{"compound": "tetragonal As5Ca8Se", "space_group": "I-4, tetragonal", "system": "neutral C interstitial, 28 atoms/cell", "method": "BLYP", "density of states N(E) averaged over approximately E_F ± 0.4 eV [states/eV per atom]": 0.206}
{"compound": "Mg3AuN", "space_group": "Pm-3m", "system": "Se substituting for N, 1 in 8", "method": "TASK", "density of states N(E) averaged over approximately E_F ± 0.4 eV [states/eV per atom]": 0.283}